Calculated properties

| crystal | symmetry | case | method | electronic contribution to the dielectric constant as entered in AMSET |
|---|---|---|---|---|
| NaScS2 | R-3m | temperature: 300, bands: hse06, carriers: holes, doping: 19 | perturbation theory (r²SCAN) | 5.5 |